DFT results

compound & space group & method & remark & magnetic moment [μB/formula unit] \\
\hline
Cr3Ag4CdO8 & R-3m & r2SCAN & another spin order may be lower & 8.0 \\
CaTi5O11 & Pnma & HSE06 & - & 0.00 \\
KCuThS3 & Cmcm & HSEsol & - & 0.00 \\
NbOCl3 (niobium oxide trichloride) & Imm2 & r2SCAN+D4 & - & 0.00 \\
Y2AlVO6 & P21/c & r2SCAN+U & - & 0.00 \\
Hf7O13(CO3) & P21 & r2SCAN & - & 0.00 \\
Mg3PN & Imma & r2SCAN+rVV10 & - & 0.00 \\
BaCaTi2O6 & Amm2 & HSE06 & - & 0.00 \\
HfTiN2Cl2 & Pmm2 & r2SCAN+rVV10 & - & 0.00 \\
Ba4TiSi3O12 & P1 & HSE06 & - & 0.00 \\
Ba16InAl7TaSb7S40 & Cm & HSEsol & - & 0.00 \\
Rb2TcClF5 & I4mm & r2SCAN & - & 0.00 \\